B11 TiAg in P4/nmm, at 300 K
functional: r2SCAN
median speed (heat carriers along the worst direction): 1.9 km/s
median lifetime (heat carriers along the worst direction): 8.9 ps